CaCu [Pnma, No. 62] | r²SCAN | volume of the conventional unit cell: 188.6 Å³ | number of atoms in the cell: 8 | volume per atom: 23.57 Å³
In2SbP [P-4m2] | PBE+D3(BJ) | volume of the unit cell: 120.6 Å³ | number of atoms in the cell: 4